Simulation summary

| compound | space group | method | remark | result |
|---|---|---|---|---|
| C14 HfMn2 | #194 | AM05 | - | unit-cell volume (Z = 4) 161.3 Å³ |
| RbCdP | #187 | PET-OMat-S (machine-learned potential) | - | unit-cell volume (Z = 1) 93.82 Å³ |
| YNiC2 | #38 | PBE | - | unit-cell volume (8 atoms) 97.92 Å³ |
| CdSO4 | C2/c | SevenNet-0 (machine-learned potential) | - | unit-cell volume 355.7 Å³; number of formula units Z 4 |
| Hf2MoPt | #123 | HSE06 | - | unit-cell volume 72.30 Å³; number of formula units Z 1 |
| Pt2Co5Ni3 | P3m1 | EAM (force field) | - | unit-cell volume (Z = 1) 117.2 Å³; volume per atom 11.72 Å³ |
| Li6VSbO8 | P2 | PBEsol | - | unit-cell volume 143.1 Å³; number of formula units Z 1 |
| Nb2O5 | C2/m | MACE-MPA-0 (machine-learned potential) | doubtful: it relaxed to a cell whose proportions differ from the given one's by over 8% | unit-cell volume 269.1 Å³; number of formula units Z 2 |